{"formula": "C20H8CoN6S8", "sg": "P-1", "xc": "HSE06", "computed band gap E_g [eV]": 1.19}
{"formula": "Ba3YWAs5", "sg": "P-62m", "xc": "r2SCAN", "E_f [eV per atom]": -0.98}
{"formula": "InP", "case": "(Be_In–Cd_In) defect complex", "xc": "HSE06", "remark": "the host may rearrange around Be_In–Cd_In(0)", "M_tot (q = 0) [μB]": 0}
{"formula": "Hf2Ni/AlN(0001) contact", "xc": "r2SCAN", "γ_int [J/m^2]": 1.31}
{"formula": "BeCd3Se4", "sg": "P-43m", "xc": "r²SCAN+rVV10", "Pugh ratio (K/G)": 2.94, "speed of longitudinal sound waves [km/s]": 3.97, "transverse wave speed c_T [km/s]": 1.92, "average sound speed v_avg [km/s]": 2.16, "θ_Debye [K]": 220, "κ_min [W/(m K)]": 0.51}
{"formula": "Zn6RuCa2", "sg": "P-3m1", "xc": "r2SCAN", "shear modulus μ [GPa]": 28.6, "E [GPa]": 75.4, "negative ratio of transverse to axial strain": 0.32, "density ρ [g cm⁻³]": 5.91, "B [GPa]": 69.6, "universal anisotropy index (5G_V/G_R + K_V/K_R − 6)": 1.7}
{"formula": "Pb2Cs2Cl5F", "sg": "Amm2", "xc": "r²SCAN+rVV10 shifted to the HSE06 gap", "E_onset (direct absorption, α = 1/μm) [eV]": 3.30, "computed absorption edge offset above E_g [eV]": 0.11, "E_onset (direct absorption, α = 10/μm) [eV]": 3.70, "direct absorption coefficient at 589 nm [per μm]": 0.00, "ideal solar cell efficiency for a 0.5 μm thick absorber with direct absorption only [%]": 2.1}
{"formula": "RbK2BAs2", "sg": "C2/c", "xc": "r²SCAN+rVV10", "main component V_zz of the EFG tensor at As [×10²¹ V/m²]": -2.43, "electric field gradient asymmetry η at the arsenic nucleus": 0.13, "As quadrupolar coupling magnitude [MHz]": 18.3, "highest NQR transition frequency for As [MHz]": 9.18}
{"formula": "NiK3F6", "sg": "I4/m", "xc": "HSE06", "magnitude of the largest Ni magnetic moment within atomic spheres [μB]": 0.85}
{"formula": "Zn5Hg2Se5", "sg": "Pm", "xc": "r²SCAN+rVV10", "density ρ [g cm⁻³]": 6.56, "energy above the convex hull of competing phases [meV/atom]": 38, "atomisation energy per atom [eV per atom]": 2.60, "total density of states (TDOS) at E_F [per eV per atom]": 0.02}
{"formula": "TiHf2Te6", "sg": "P-3m1", "xc": "vdW-DF3-opt1", "E_f [eV per atom]": -0.79}
{"formula": "MgLa3O", "sg": "Pm-3m", "case": "(110) facet", "xc": "r²SCAN+rVV10", "vacuum work function [eV]": 2.80}
{"formula": "SnZnP2", "sg": "P-4m2", "case": "(110) facet, top layer half a layer of P, then ZnSn, from the bulk band edges", "xc": "HSE06", "surface electron affinity (EA) [eV]": 4.39, "lab value": "SnZnP2 (chalcopyrite, I-42d): surface electron affinity 4.25 eV"}
{"formula": "EuSi", "sg": "Cmcm", "xc": "r2SCAN", "Bader volume averaged over Eu sites [Å^3]": 22.1, "Bader volume averaged over Si sites [Å^3]": 27.8}
{"formula": "ScLa5", "sg": "Cmmm", "xc": "r2SCAN", "local magnetic moment on Sc [μB]": 0.74}
{"formula": "Ti2EuNaO6", "sg": "Pmn21", "xc": "r2SCAN", "main component V_zz of the EFG tensor at Na [×10²¹ V/m²]": 0.68, "electric field gradient asymmetry η at the sodium nucleus": 0.90, "Na quadrupolar coupling magnitude [MHz]": 1.71, "highest NQR transition frequency for Na [MHz]": 0.966, "main component V_zz of the EFG tensor at Ti [×10²¹ V/m²]": 1.15, "electric field gradient asymmetry η at the titanium nucleus": 0.49}